{"compound": "Mo2O8Si", "space_group": "C2, monoclinic", "method": "vdW-DF3-opt2", "cell volume [Å³]": 293.3, "number of formula units Z": 2}
{"compound": "Ni2PdSb (nickel palladium antimonide)", "space_group": "I4/mmm, tetragonal", "method": "r²SCAN", "cell volume [Å³]": 221.8, "number of formula units Z": 4}
{"compound": "wurtzite-derived N2SiZn", "method": "PET-MAD-S 1.6 (machine-learned potential)", "cell volume (16 atoms) [Å³]": 164.5}
{"compound": "BAl2P2As", "space_group": "I-4m2", "method": "PET-OMAD-S (machine-learned potential)", "cell volume V (Z = 2) [Å³]": 214.7}
{"compound": "Mg2NiNb2O8 (magnesium nickel niobium oxide)", "space_group": "C2/c, monoclinic", "method": "r²SCAN", "volume of the conventional unit cell [Å³]": 565.8, "number of formula units Z": 4}
{"compound": "YSiGe", "space_group": "P63/mmc", "method": "PET-OMAD-S (machine-learned potential)", "unit cell volume [Å³]": 118.7, "number of atoms in the cell": 6, "volume per atom [Å³]": 19.79}
{"compound": "MoSi2 (molybdenum silicide)", "space_group": "Fm-3m, cubic", "method": "PBE+D2", "cell volume V (Z = 4) [Å³]": 193.4, "volume per atom [Å³]": 16.12}
{"compound": "HfZr3S8 (hafnium zirconium sulfide)", "space_group": "Amm2, orthorhombic", "method": "SevenNet-l3i5 (machine-learned potential)", "unit cell volume (24 atoms) [Å³]": 508.3}
{"compound": "C20H25NO4", "space_group": "P1, triclinic", "method": "r²SCAN+rVV10", "cell volume V (50 atoms) [Å³]": 444.5}
{"compound": "WAl2Mo2C5 (tungsten aluminum molybdenum carbide)", "space_group": "R3m, rhombohedral", "method": "GGA-PBEsol", "unit cell volume (hexagonal axes, 30 atoms) [Å³]": 299.5}
{"compound": "B2 InYb", "method": "r²SCAN", "cell volume [Å³]": 53.40, "number of formula units Z": 1}
{"compound": "Ta3Nb", "space_group": "Cmmm", "method": "GGA-PBE", "unit cell volume [Å³]": 146.0, "number of atoms in the cell": 8}
{"compound": "Zr2O (zirconium oxide)", "space_group": "P-3m1, trigonal", "method": "HSE", "cell volume [Å³]": 47.64, "number of formula units Z": 1}
{"compound": "gamma-O8Pb3V2", "method": "r²SCAN", "cell volume V (hexagonal axes, 39 atoms) [Å³]": 566.3}
{"compound": "Li2MnCrO4 (lithium manganese chromium oxide)", "space_group": "C2/c, monoclinic", "method": "HSE", "volume of the unit cell [Å³]": 284.2, "number of atoms in the cell": 32}
{"compound": "Cu2PtNiAl4 intermetallic", "space_group": "P4/mmm, tetragonal", "method": "r²SCAN", "cell volume V (8 atoms) [Å³]": 103.7}
{"compound": "CoPt2Cu4", "space_group": "Immm", "method": "PET-OMat-S (machine-learned potential)", "volume of the unit cell (14 atoms) [Å³]": 181.5, "volume per atom [Å³]": 12.97}
{"compound": "MoSeTe", "space_group": "Pmn21, orthorhombic", "method": "PBE+D3(BJ)", "unit cell volume (Z = 4) [Å³]": 262.9, "volume per atom [Å³]": 21.91}
{"compound": "Co23Rh24InAs24 (cobalt rhodium indium arsenide)", "space_group": "Pm, monoclinic", "method": "r²SCAN", "conventional cell volume [Å³]": 945.4, "number of formula units Z": 1, "volume per atom [Å³]": 13.13}
{"compound": "CoCuIn", "space_group": "P3m1", "method": "GGA-PBEsol", "unit cell volume (3 atoms) [Å³]": 41.92, "volume per atom [Å³]": 13.97}
{"compound": "Ti2Cd intermetallic", "space_group": "C2/m, monoclinic", "method": "GGA-PBEsol", "unit cell volume [Å³]": 105.8, "number of atoms in the cell": 6}
{"compound": "HfTiTa2Se8 (hafnium titanium tantalum selenide)", "space_group": "P-1, triclinic", "method": "r²SCAN+rVV10", "unit cell volume (12 atoms) [Å³]": 274.9, "volume per atom [Å³]": 22.90}
{"compound": "Zr3Ni2RhZn3 intermetallic", "space_group": "P-62m, hexagonal", "method": "r²SCAN", "unit-cell volume [Å³]": 142.2, "number of atoms in the cell": 9, "volume per atom [Å³]": 15.80}
{"compound": "Rb3Li2PuF9", "space_group": "P-3m1", "method": "r²SCAN+U", "cell volume V [Å³]": 239.4, "number of atoms in the cell": 15, "volume per atom [Å³]": 15.96}
{"compound": "BrISb2Zn4", "space_group": "I-4, tetragonal", "method": "PET-OMAD-S (machine-learned potential)", "cell volume V [Å³]": 460.4, "number of formula units Z": 2}
{"compound": "LaAu6Al4 intermetallic", "space_group": "P-6m2, hexagonal", "method": "r²SCAN", "cell volume [Å³]": 202.4, "number of atoms in the cell": 11, "volume per atom [Å³]": 18.40}
{"compound": "Ta5Fe", "space_group": "C2/m", "method": "r²SCAN", "conventional cell volume [Å³]": 202.1, "number of formula units Z": 2, "volume per atom [Å³]": 16.84}
{"compound": "Eu2Pd2Ag intermetallic", "space_group": "C2/c, monoclinic", "method": "MACE-MPA-0 (machine-learned potential)", "cell volume (20 atoms) [Å³]": 478.1, "volume per atom [Å³]": 23.91}
{"compound": "WMoSe4 (tungsten molybdenum selenide)", "space_group": "C2/m, monoclinic", "method": "PET-OMat-S+D3(BJ) (machine-learned potential)", "unit-cell volume [Å³]": 477.1, "number of formula units Z": 4}
{"compound": "Al5H4La4Si3", "space_group": "Pmm2, orthorhombic", "method": "r²SCAN", "volume of the unit cell [Å³]": 283.7, "number of atoms in the cell": 16, "volume per atom [Å³]": 17.73}
{"compound": "MoZn2 intermetallic", "space_group": "R-3m, rhombohedral", "method": "BEEF-vdW", "cell volume V (hexagonal axes, Z = 3) [Å³]": 138.3}
{"compound": "Ba2CuMoO6", "space_group": "Cmc21", "method": "r²SCAN+U", "volume of the unit cell [Å³]": 1090, "number of atoms in the cell": 80, "volume per atom [Å³]": 13.62}